Crystal  Functional  Remark  Result
tetragonal Cu$_{2}$HgSiTe$_{4}$(001)/cubic Ge(100) heterointerface  r²SCAN+rVV10 with HSE06 band edges  -  valence band lineup (Cu$_{2}$HgSiTe$_{4}$ measured from Ge) -0.675 eV; conduction band lineup (Cu$_{2}$HgSiTe$_{4}$ measured from Ge) -0.652 eV
tetragonal Bi$_{2}$O$_{2}$Te(101)/orthorhombic CaSO$_{4}$(100) heterointerface  r²SCAN+rVV10 with HSE06 band edges  -  valence band lineup (Bi$_{2}$O$_{2}$Te measured from CaSO$_{4}$) 4.46 eV
rhombohedral LaAlO$_{3}$(11$\bar{2}$0)/cubic CdSe(110) heterointerface  r²SCAN+rVV10 with HSE06 band edges  -  valence band lineup (LaAlO$_{3}$ measured from CdSe) -1.80 eV; conduction band lineup (LaAlO$_{3}$ measured from CdSe) 2.05 eV
P4/nmm LaOCl(001) on P-3m1 Ge2As2Te5(0001)  r²SCAN+rVV10 with HSE06 band edges  -  valence band lineup (LaOCl measured from Ge$_{2}$As$_{2}$Te$_{5}$) -3.21 eV; conduction band lineup (LaOCl measured from Ge$_{2}$As$_{2}$Te$_{5}$) 1.94 eV
P2/c YTaO4(11-1) on C2/c SrGeO3(10-1)  r²SCAN+rVV10 with HSE06 band edges  -  valence band lineup (YTaO$_{4}$ measured from SrGeO$_{3}$) 0.483 eV; conduction band lineup (YTaO$_{4}$ measured from SrGeO$_{3}$) 0.846 eV
tetragonal LaOBr(001)/monoclinic TiS$_{3}$(001) heterointerface  r²SCAN+rVV10 with HSE06 band edges  -  valence band lineup (LaOBr measured from TiS$_{3}$) -1.80 eV; conduction band lineup (LaOBr measured from TiS$_{3}$) 2.14 eV
pyroxene-type BiGaO$_{3}$(001)/orthorhombic SiSe$_{2}$(100) heterointerface  r²SCAN+rVV10 with HSE06 band edges  -  valence band lineup (BiGaO$_{3}$ measured from SiSe$_{2}$) -0.67 eV; conduction band lineup (BiGaO$_{3}$ measured from SiSe$_{2}$) -0.39 eV
zinc-blende ZnTe(100)/tetragonal AcOCl(001) heterointerface  r²SCAN+rVV10 with HSE06 band edges  -  valence band lineup (ZnTe measured from AcOCl) 2.94 eV; conduction band lineup (ZnTe measured from AcOCl) -0.719 eV
P-4m2 Ga2AsP(112) [zincblende (110)] on I-42d ZnGeAs2(110), fit 2  DFT-HSE06  not checked against measurements  valence band lineup (Ga$_{2}$AsP measured from ZnGeAs$_{2}$) -0.30 eV; conduction band lineup (Ga$_{2}$AsP measured from ZnGeAs$_{2}$) 0.42 eV
hexagonal CdS(10$\bar{1}$0)/SiC(100) (F$\bar{4}$3m) heterointerface  r²SCAN+rVV10 with HSE06 band edges  -  valence band lineup (CdS measured from SiC) -0.0434 eV; conduction band lineup (CdS measured from SiC) -0.0758 eV
cubic GaSb(110)/cubic SrZrO$_{3}$(110) heterointerface  r²SCAN+rVV10 with HSE06 band edges  -  valence band lineup (GaSb measured from SrZrO$_{3}$) 3.91 eV; conduction band lineup (GaSb measured from SrZrO$_{3}$) -0.329 eV
monoclinic ZrO$_{2}$(110)/tetragonal GeO$_{2}$(100) heterointerface  r²SCAN+rVV10 with HSE06 band edges  -  valence band lineup (ZrO$_{2}$ measured from GeO$_{2}$) 0.78 eV; conduction band lineup (ZrO$_{2}$ measured from GeO$_{2}$) 2.23 eV
tetragonal BiOF(001)/cubic PbSe(100) heterointerface  r²SCAN+rVV10 with HSE06 band edges  -  valence band lineup (BiOF measured from PbSe) -3.26 eV
ferroelectric orthorhombic HfO$_{2}$(110)/monoclinic Cu$_{2}$GeS$_{3}$(010) heterointerface  r²SCAN+rVV10 with HSE06 band edges  -  valence band lineup (HfO$_{2}$ measured from Cu$_{2}$GeS$_{3}$) -3.22 eV; conduction band lineup (HfO$_{2}$ measured from Cu$_{2}$GeS$_{3}$) 1.59 eV
skutterudite IrAs$_{3}$(110)/tetragonal AgInSe$_{2}$(110) heterointerface  r²SCAN+rVV10 with HSE06 band edges  -  valence band lineup (IrAs$_{3}$ measured from AgInSe$_{2}$) 1.38 eV; conduction band lineup (IrAs$_{3}$ measured from AgInSe$_{2}$) 1.23 eV
Fd-3m Mg2GeO4(111) on Pbcn MgNb2O6(100)  r²SCAN+rVV10 with HSE06 band edges  -  valence band lineup (Mg$_{2}$GeO$_{4}$ measured from MgNb$_{2}$O$_{6}$) 1.12 eV; conduction band lineup (Mg$_{2}$GeO$_{4}$ measured from MgNb$_{2}$O$_{6}$) 1.19 eV
tetragonal Ba$_{2}$SnO$_{4}$(001)/cubic GeTe(100) heterointerface  r²SCAN+rVV10 with HSE06 band edges  -  valence band lineup (Ba$_{2}$SnO$_{4}$ measured from GeTe) -4.41 eV; conduction band lineup (Ba$_{2}$SnO$_{4}$ measured from GeTe) -0.27 eV
F-43m AlAs(111)A on I-42m Ag2BaGeS4(100)  r²SCAN+rVV10 with HSE06 band edges  -  valence band lineup (AlAs measured from Ag$_{2}$BaGeS$_{4}$) -0.08 eV; conduction band lineup (AlAs measured from Ag$_{2}$BaGeS$_{4}$) 0.28 eV
monoclinic As$_{2}$Te$_{3}$(001)/TiO$_{2}$(112) (I4$_{1}$/amd) heterointerface  r²SCAN+rVV10 with HSE06 band edges  -  valence band lineup (As$_{2}$Te$_{3}$ measured from TiO$_{2}$) 3.27 eV; conduction band lineup (As$_{2}$Te$_{3}$ measured from TiO$_{2}$) 0.341 eV
orthorhombic Cu$_{2}$CdGeS$_{4}$(110)/orthorhombic ZnGeN$_{2}$(100) heterointerface  r²SCAN+rVV10 with HSE06 band edges  -  valence band lineup (Cu$_{2}$CdGeS$_{4}$ measured from ZnGeN$_{2}$) 0.500 eV; conduction band lineup (Cu$_{2}$CdGeS$_{4}$ measured from ZnGeN$_{2}$) -1.07 eV
Fm-3m BaF2(111) on R-3 BaSnF6(11-20)  r²SCAN+rVV10 with HSE06 band edges  -  valence band lineup (BaF$_{2}$ measured from BaSnF$_{6}$) 1.50 eV; conduction band lineup (BaF$_{2}$ measured from BaSnF$_{6}$) 2.58 eV
I-42m Cu2ZnGeS4(001) on Ia-3 Lu2O3(100)  r²SCAN+rVV10 with HSE06 band edges  -  valence band lineup (Cu$_{2}$ZnGeS$_{4}$ measured from Lu$_{2}$O$_{3}$) 1.36 eV; conduction band lineup (Cu$_{2}$ZnGeS$_{4}$ measured from Lu$_{2}$O$_{3}$) -2.69 eV
hexagonal ZnS(10$\bar{1}$0) [4H polytype]/orthorhombic Y$_{3}$TaO$_{7}$(110) heterointerface  r²SCAN+rVV10 with HSE06 band edges  -  valence band lineup (ZnS measured from Y$_{3}$TaO$_{7}$) 1.39 eV; conduction band lineup (ZnS measured from Y$_{3}$TaO$_{7}$) -0.237 eV
skutterudite IrAs$_{3}$(110)/cubic TiNiSn(110) heterointerface  r²SCAN+rVV10 with HSE06 band edges  -  valence band lineup (IrAs$_{3}$ measured from TiNiSn) 0.822 eV; conduction band lineup (IrAs$_{3}$ measured from TiNiSn) 0.955 eV